Formula  Symmetry  Theory  Remark  Result  experimental value
Ni₂TaHf₃  Fmm2  r2SCAN meta-GGA  -  Hf 5d projected DOS at the Fermi level (states/eV per Hf atom) 0.80; Ta 5d projected DOS at the Fermi level (states/eV per Ta atom) 0.91; Ni 3d projected DOS at the Fermi level (states/eV per Ni atom) 0.27  -
SnGaAgTe₄  I4̄  r²SCAN + spin-orbit coupling  The undoped crystal's own electrons and holes change the coefficient by 10 μV/K or more up to 10¹⁹ per cm³ at 900 K, and the second set's often at heavier doping and lower temperature too. Those values hang on the gap, and on giving electrons and holes the same relaxation time. r2SCAN usually makes a gap too narrow. HSE06 gives these bands a gap of 0.96 eV  Seebeck coefficient at zero doping and T = 300 K 178 uV/K; Seebeck coefficient at zero doping and T = 600 K -1 uV/K; Seebeck coefficient at zero doping and T = 900 K -10 uV/K  -
AmCu2  P6/mmm  r2SCAN meta-GGA  -  total DOS at the Fermi energy calculated with SOC 0.93 per eV per atom  -
chopinite Mg3(PO4)2  P21/c  HSE06 hybrid DFT  -  electronic dielectric constant 2.50; optical refractive index 1.58; double refraction 0.036; sub-gap reflectivity R 0.051; clamped-ion polarisability 11.3 Å³ per formula unit  refractive index 1.559 (farringtonite, at 589 nm, greatest principal value, natural mineral)